When a neutral K vacancy in ordered Cs0.5K0.5O (C2/c) (32 atoms per supercell) is calculated with DSH (remark: doubtful: the cell's symmetry or starting geometry may have kept it from a lower structure), the theoretical largest gap near E_F is 2.285 eV, the theoretical HOMO-LUMO energy gap ΔE_HL is 1.702 eV and the largest local magnetic moment (spin contribution) is 0.263 Bohr magnetons.

When NaAg2AlCl6 (R3) is calculated with PET-OMat-S (machine-learned potential), the V/N is 23 A^3/atom.

We ran r²SCAN on CaPtO3 (R-3) and found that its cohesive energy per atom with spin-orbit coupling (SOC) is 4.89 eV atom⁻¹.

When ErMgAg (P-62m) is calculated with r²SCAN, the unscreened free-electron (Drude) plasma energy is 4.03 eV, the lowest principal unscreened plasma frequency is 3.38 eV, the Q_LSP (−ε′/ε″) at 633 nm is 0.71, the absorptance averaged over the solar spectrum in the opaque limit is 32 %, the fraction of daylight transmitted by a 10-nm-thick film is 29 % and the average imaginary part of the interband relative permittivity (800–2500 nm) is 38.

We ran r2SCAN+U on BaMnF6 (R-3m) and found that its CBM effective mass is 3.70 m0.

When CaHgO2 (R-3m) (temperature: 300) is calculated with Boltzmann equation in PET-MAD, on a structure that the potential relaxed and DFT didn't, the mean LTC at room temperature (phonon Boltzmann equation, machine-learned force field) is 13.70 W/m-K, the largest principal value of the lattice thermal conductivity tensor at room temperature (machine learning interatomic potential, phonon BTE) is 16.76 W/m-K, the Boltzmann-transport lattice thermal conductivity κ_l along the poorest-conducting direction at room temperature from a machine-learned force field is 12.18 W/m-K, the κ_L,max/κ_L,min at room temperature (MLIP, BTE) is 1.38, the MLIP-BTE average κ_lat at room temperature with no isotope scattering is 13.91 W/m-K and the average phonon linewidth-to-frequency ratio at room temperature from the Boltzmann transport equation with a machine-learned interatomic potential is 2.26 %.

When Sr3Mg2Au4Ga2 (P-3m1) is calculated with r²SCAN, the DOS at the Fermi level is 0.54 per eV per atom.

When Y6In2C (Fm-3m) is calculated with r²SCAN, the second-order elastic constant C11 is 108 GPa, the second-order elastic constant C12 is 36.4 GPa and the second-order elastic constant C44 is 50.4 GPa.

When electrons as charge carriers in CaFe2O4-type BaLa2O4 is calculated with r2SCAN + SOC, the Seebeck coefficient at 600 K and a carrier concentration of 1e+18 cm⁻³ is -574 uV/K, the Seebeck coefficient at 600 K and a carrier concentration of 1e+19 cm⁻³ is -377 uV/K, the Seebeck coefficient at 600 K and a carrier concentration of 1e+20 cm⁻³ is -188 uV/K and the Seebeck coefficient at 600 K and a carrier concentration of 1e+21 cm⁻³ is -45 uV/K.

When SrBe2N2 (I4/mcm) is calculated with r²SCAN, the ab-plane effective electron mass is 0.69 m0 and the effective electron mass in the c direction is 0.24 m0.

We ran r2SCAN+rVV10 on BaSbTe3 (P2_12_12_1) and found that its conduction-band effective mass along a is 0.14 m0, its effective electron mass in the c direction is 0.31 m0 and its electron effective mass m_e* along the b direction is 3.5 m0.

When the (112) Hf4AlP surface (P4/mcc) is calculated with r²SCAN, the γ_surf is 2.0 J m-2.

When Ag3In2 (P-3m1) is calculated with SevenNet-0 (machine-learned potential), the V/N is 22 A^3/atom.

We ran PBE0 on ordered Ag2Si0.5Ge0.5Te3 (Cm) (remark: doubtful: the k-mesh, or the interpolation on it, may be too coarse) and found that its theoretical VBM–CBM gap is 0.6 eV.

We ran r²SCAN on InAl2P3 (Cc) and found that its second-order elastic constant C11 is 152 GPa, its second-order elastic constant C12 is 53.2 GPa, its second-order elastic constant C13 is 43.4 GPa, its second-order elastic constant C22 is 153 GPa, its second-order elastic constant C23 is 43.5 GPa and its second-order elastic constant C33 is 161 GPa.

When substitutional S on the N site in SrMgP3O2N5 (P2_1/c) (at (0.01, 0.7, 0.8) on a 4e lattice site) is calculated with HSE06, the (-/+) charge transition level above the VBM is 3.84 eV and the (-/+) charge transition level below the CBM is 1.77 eV.

We ran r2SCAN+rVV10 shifted to the HSE06 gap on C19H16N2O4 (P1) and found that its refractive index at 589 nm for light polarized almost perpendicular to the bc plane is 1.59, its index of refraction at 589 nm along a principal axis tilted 10° from b is 1.89 and its principal refractive index at 589 nm (axis inclined 30° to c) is 2.37.

We ran r2SCAN+rVV10 on P63/mmc Mg(10-10) on P63/m Ba4Ta2O9(10-10), fit 4 and found that its minimum distance across the interface d_min is 2.07 angstrom and its interface dipole Δ is 2.84 eV.

When SrMn2Sb2 (P-3m1) (at a temperature of 300 K) is calculated with r2SCAN+rVV10, the frequency ω at which the normalized cumulative κ_L of 100 nm grains reaches 50% is 60 cm-1 and the frequency ω at which the normalized cumulative κ_L of 100 nm grains reaches 90% is 109 cm-1.

We ran PBEsol on CdTlAsSe (R3m) and found that its lowest q = 0 optical phonon frequency ν_opt (minus sign if imaginary) is 30.22 cm-1.

We ran r²SCAN on Sr5ZnIn2 (Pbam) and found that its mean Bader atomic volume of strontium is 25.0 Å^3, its mean Bader atomic volume of zinc is 48.6 Å^3 and its mean Bader atomic volume of indium is 58.6 Å^3.

We ran r²SCAN on La3Mg7Ga4 (C2/m) and found that its imaginary dielectric function ε_2 (interband only) at 3 eV is 11 and its imaginary dielectric function ε_2 (interband only) at 5 eV is 5.8.

When YTOS (I4/mmm) is calculated with r²SCAN, the shear elastic modulus is 67.5 GPa, the Young's modulus of elasticity is 175 GPa, the Poisson coefficient is 0.29, the ρ is 4.25 g/cm³, the bulk modulus (K) is 140 GPa and the universal anisotropy is 0.65.

When substitutional Tb on the Na site in NaSmSe2 (R-3m) (growth conditions giving the lowest defect formation energy) is calculated with r2SCAN+rVV10 with HSE06 band edges (remark: further charges may be stable), the formation energy E_f of the defect with charge +2 for a Fermi level at the top of the valence band is -3.98 eV, the formation energy E_f of the defect with charge +1 for a Fermi level at the top of the valence band is -1.58 eV and the formation energy E_f of the defect with charge 0 for a Fermi level at the top of the valence band is 0.92 eV.